Simulation summary

With PBEsol, we obtain for La4Se3S in Pm-3m (on the lattice of Y4Se3S) a resistivity ρ at 300 K of 11.1 uOhm cm.

With PBEsol, we obtain for WRh3 in P63/mmc a resistivity ρ at 300 K of 19.2 uOhm cm.

With PBEsol+SOC, we obtain for Pd3Bi2S2 in I213 a resistivity ρ at 300 K of 59.0 uOhm cm.

With r²SCAN, we obtain for Ta4SiC2Sb in P-6m2 a resistivity ρ at 300 K of 37.6 uOhm cm.

Calculations on ordered Ba0.25Sr0.75Al2 in P3m1, #156 (on the lattice of BaCa3Al8) with r²SCAN yield a resistivity ρ at 300 K of 27.2 uOhm cm.

Calculations on HfZrCTe in P63mc, #186 with r²SCAN yield a resistivity ρ at 300 K of 16.9 uOhm cm.

Calculations on TaGe in P213 with PBEsol+SOC yield a resistivity ρ at 300 K of 22.0 uOhm cm.

With r²SCAN, we obtain for Ti5HgB8 in P-6m2 a resistivity ρ at 300 K of 11.3 uOhm cm.

Calculations on PrNiGa in Pnma, #62 with r²SCAN yield a resistivity ρ at 300 K of 86.0 uOhm cm.

With PBEsol, we obtain for Ti3InC in Cmmm a resistivity ρ at 300 K of 47.2 uOhm cm.

Calculations on ordered SrMg0.5Zn3.5 in P-4m2, #115 with r²SCAN yield a resistivity ρ at 300 K of 21.0 uOhm cm.

With r²SCAN, we obtain for delta-Ni2Al3 a resistivity ρ at 300 K of 5.0 uOhm cm.